Calculated properties

| Formula | Symmetry | Case | Method | ε_⊥ (normal to the (0001) plane) [%] |
|---|---|---|---|---|
| ordered In0.75Ga0.125Al0.125N | P3m1 | +1.2% biaxial strain parallel to (0001) | r²SCAN | -0.847 |